Calculated properties

tetragonal Al2 As1 P1 (space group P4̄m2, No. 115) / PBEsol / θ_D from the mean sound velocity: 443.7 K